At the r2SCAN+U level, Ag2MgNiF6 (Fm-3m) shows a 4d orbital population per Ag atom (occupied states) of 10, a centroid of the occupied Ag 4d PDOS (E_VBM = 0) of -0.50 eV, a 3d orbital population per Ni atom (occupied states) of 8.1, a centroid of the occupied Ni 3d PDOS (E_VBM = 0) of -1.66 eV, a 2p orbital population per F atom (occupied states) of 5.8 and a centroid of the occupied F 2p PDOS (E_VBM = 0) of -3.25 eV.
According to r²SCAN, the largely disordered PtZr–Al2O3 interface, with 4.5 O/nm² at the interface (remark: a learned potential made the glass; this method failed its lab check) has a WF_eff of 3.966 eV.
At the r²SCAN level, the (100) surface plane of monoclinic ordered Sn0.125Ge0.875P2 (Pm, monoclinic) (alternative termination) shows a surface formation energy of 0.05 J m-2.
According to r2SCAN+D3(BJ), a neutral native Br interstitial (Br(i)) in orthorhombic AcBr2I (Cmcm, orthorhombic) (24-atom simulation cell, with respect to the elemental phases) (remark: doubtful) has a formation energy of 1.57 eV.
According to r²SCAN, the (110) surface plane of monoclinic YCsP2O7 (P21/c, monoclinic) (top layer O, then CsO and Cs) has a filled surface-state position with respect to the VB maximum of 0.69 eV, an energy of the lowest unoccupied surface state below the CBM of 0.24 eV and a mean tensile surface stress (τ_11 + τ_22)/2 of 0.4 N/m.
At the r2SCAN+rVV10 level, a monoclinic HfTe3(001)/tetragonal WO3(001) junction shows a shortest interatomic distance across the interface of 3.12 Å and a dipole potential step across the interface of -1.90 eV.
According to r²SCAN, tetragonal Zn5Pt4Pd (P4/mmm, tetragonal) has an interband contribution to ε_2 at 3 eV of 9.8 and an interband contribution to ε_2 at 5 eV of 6.6.
At the r2SCAN+rVV10 level, monoclinic BiAgO2 (P21/m, monoclinic) (evaluated at temperature T = 300 K) shows a median phonon group velocity (heat-carrying modes, κ_max direction) of 1.7 km/s and a median relaxation time τ of the heat carriers in the direction of maximum thermal conductivity of 9.0 ps.
According to HSE06, Sr3CaRhO6 (R-3c) has a calculated lowest direct bandgap of 1.51 eV.
At the r²SCAN level, orthorhombic V2Cr2GaS8 (Imm2, orthorhombic) shows a principal component of the electric field gradient at the gallium site of 0.27 ×10²¹ V/m², a quadrupole asymmetry parameter for gallium of 0.57, a size of the Ga NMR quadrupolar coupling C_Q of 1.10 MHz, a position of the highest-frequency peak in the gallium NQR spectrum of 0.579 MHz, a principal component of the electric field gradient at the chromium site of 1.39 ×10²¹ V/m² and a quadrupole asymmetry parameter for chromium of 0.44.
At the r²SCAN level, the (010) surface of Y2PaRu (Pnma) shows a r2SCAN molecular adsorption energy of CH4 of -0.14 eV.
At the r2SCAN+U level, monoclinic TiFe2O5 (C2/c, monoclinic) (evaluated at temperature T = 600 K) shows a phonon thermal conductivity along the a axis of 2.9 W/mK, a lattice thermal conductivity along [010] of 3.0 W/mK and a lattice part of the thermal conductivity along c of 3.1 W/mK.
At the r²SCAN level, Bi12O16(AsO4) (I23) shows a plasma frequency of 1.43 eV, a r.m.s. Fermi speed of 2.64 ×10⁵ m/s and a ρ·λ of 67.2 ×10⁻¹⁶ Ω m².
According to r2SCAN + SOC, holes in rhombohedral BiLuO3 (R3c, rhombohedral) has a (PF/τ)_max (300 K) of 32 ×10¹⁰ W/(m K² s), a (PF/τ)_max (600 K) of 35 ×10¹⁰ W/(m K² s) and a (PF/τ)_max (900 K) of 34 ×10¹⁰ W/(m K² s).
At the r2SCAN on a learned potential's paths level, Ga vacancy hopping in tetragonal Ga10NiLa2 (I4/mmm, tetragonal) (path: the easiest that leads in all three directions) shows a 3D migration barrier of 0.99 eV.
According to HSE06, trigonal ReN2H (P3m1, trigonal) has a calculated lowest direct bandgap of 2.66 eV.
At the Slack's formula on r2SCAN's elastic constants level, NiAsO3 (P1) shows a lattice thermal conductivity at 300 K from the Slack model of 5.43 W/mK.
According to LDA, rhombohedral IrTe6Cl3 (R-3c, rhombohedral) has a volume per atom of 27.6 Å³ per atom.
According to r2SCAN+U, CrAlMnO4 spinel (Imma, orthorhombic) has a total magnetic moment per atom of 0.29 Bohr magnetons per atom. Experiment gives CrAlMnO4 (spinel, Fd-3m) a saturation moment per atom of 0.179 μB (0 K).
At the r2SCAN+rVV10 with HSE06 band edges level, a hexagonal GaS(0001)/cubic CdSe(110) stack shows a barrier height for holes going from GaS to CdSe of 0.0223 eV and a barrier height for electrons going from CdSe to GaS of 0.910 eV.
According to PET-OMat-S (machine-learned potential), MgPd2Ga (P4/mmm) has a formation energy from the elements of -0.70 eV per atom.
At the r2SCAN+rVV10 level, cubic VPd3Te4 (P-43m, cubic) shows a DOS at E_F with SOC of 0.69 per eV per atom.
At the r²SCAN level, tetragonal Y5La4 (I4/mmm, tetragonal) shows a volume per atom of 35.9 Å³ per atom.
According to PBEsol, a (110)-oriented slab of Ga2In3Mg4 (film thickness ~8 Å, plane indexed on the ordered lattice, Hg replacing the outermost In atoms) has a calculated energy band gap of 0.00 eV.